Computed values

When SrAuIn3 (space group I4mm) is calculated with r²SCAN, the absorption of a small sphere in water (400 to 700 nm) is 15 μm²/μm³ and the absorption of a small sphere in water (700 to 1350 nm) is 5.8 μm²/μm³.
We ran r²SCAN on MgFe3P2 (space group C2/m) and found that its states at the Fermi level per eV per atom of its element (Fe 3d) is 0.54 and its states at the Fermi level per eV per atom of its element (P 3p) is 0.12.
When GdRuO4 (space group P-1) (at 600 K) is calculated with r²SCAN, the lattice thermal conductivity within one 100 nm grain (a) is 1.9 W/(m K), the lattice thermal conductivity within one 100 nm grain (b) is 2.3 W/(m K) and the lattice thermal conductivity within one 100 nm grain (c) is 1.3 W/(m K).
We ran r2SCAN with HSE06 band edges on the H interstitial in sulvanite Cu3VS4 (at the allowed chemical potentials that minimize its formation energy) and found that its formation energy with Fermi level at valence band top (charge +1) is 1.05 eV, its formation energy with Fermi level at valence band top (charge 0) is 1.95 eV and its formation energy with Fermi level at valence band top (charge -1) is 3.93 eV.